Task: estimate the r2SCAN result for K2ZnGeF6 (space group R-3).
Answer: mean electron effective mass 0.75 m_e